Cu2 O4 Tl3 (C2/c); r2SCAN shifted to the HSE06 gap; long-wavelength index of refraction 3.14; high-frequency dielectric constant 9.83; real refractive index (589 nm) 3.05; long-wavelength birefringence 0.421; optical anisotropy Δn (589 nm) 0.691; direct-transition absorption onset at α = 1 × 10⁴ cm⁻¹ 1.09 eV
F7 K1 Tl2 Zn2 (I4/mmm); r2SCAN shifted to the HSE06 gap; long-wavelength index of refraction 1.73; high-frequency dielectric constant 3.01; real refractive index (589 nm) 1.77; long-wavelength birefringence 0.011; optical anisotropy Δn (589 nm) 0.014; Abbe number 32
Cs3 Er1 S6 Y2 (C2/m); r2SCAN+rVV10 shifted to the HSE06 gap; long-wavelength index of refraction 2.17; high-frequency dielectric constant 4.70; real refractive index (589 nm) 2.26; long-wavelength birefringence 0.048; optical anisotropy Δn (589 nm) 0.060; Abbe number 16
Cl2 Cs1 F2 Rb1 (I4mm); r2SCAN shifted to the HSE06 gap; long-wavelength index of refraction 1.66; high-frequency dielectric constant 2.75; real refractive index (589 nm) 1.70; long-wavelength birefringence 0.487; optical anisotropy Δn (589 nm) 0.567; direct-transition absorption onset at α = 1 × 10⁴ cm⁻¹ 4.85 eV